First-principles data

Q: What does PBE0 give for orthorhombic CsMoO₂(AsO₄) [Fddd]?
A: The volume of the unit cell is 2434 Å³ and the number of atoms in the cell is 144.

Task: estimate the SevenNet-l3i5 (machine-learned potential) result for rhombohedral BaTi₂HfO₆ (barium titanium hafnium oxide) [R32].
Answer: unit cell volume (hexagonal axes, Z = 3) 374.2 Å³ and volume per atom 12.47 Å³